Rb6PuO6 (space group R-3)
functional: r2SCAN+U
conventional cell volume (hexagonal axes, 39 atoms): 840.1 Å³

Y3AlIn2O9 (space group Cc, No. 9)
functional: PBEsol
volume of the conventional unit cell (60 atoms): 782.3 Å³
volume per atom: 13.04 Å³

Sr4Y4Mn2Fe2GaZr3O24 (space group Cc, No. 9)
functional: r2SCAN
conventional cell volume (160 atoms): 1950 Å³

V2TaNbSe8 (space group C2/m, No. 12)
functional: optB88-vdW
volume of the unit cell (24 atoms): 507.2 Å³

LiPrTiO4 (space group P4/nmm, No. 129)
functional: r2SCAN
volume of the unit cell (14 atoms): 169.1 Å³

In2Ga2As3Sb (space group Amm2, No. 38)
functional: PET-OMat-S+D3(BJ) (machine-learned potential)
unit cell volume: 435.3 Å³
number of atoms in the cell: 16

Li2CrTi3O8 (space group P21/c, No. 14)
functional: r2SCAN+U
volume of the conventional unit cell: 294.0 Å³
number of atoms in the cell: 28
volume per atom: 10.50 Å³

WN2 (space group P6422, No. 181)
functional: PET-MAD-S 1.6+D3(BJ) (machine-learned potential)
cell volume (9 atoms): 185.2 Å³
volume per atom: 20.58 Å³

Ga2InP2Sb (space group P3m1)
functional: PET-OMAD-S (machine-learned potential)
conventional cell volume: 147.1 Å³
number of formula units Z: 1

YAuAgIn (space group Imm2, No. 44)
functional: PBEsol
unit-cell volume (Z = 2): 162.5 Å³

PbSnF2I2 (space group P4mm)
functional: rev-vdW-DF2
unit-cell volume (Z = 1): 156.5 Å³

Sr4AgCu3 (space group Pmm2, No. 25)
functional: CHGNet 0.3.0 (machine-learned potential)
cell volume V: 236.5 Å³
number of formula units Z: 1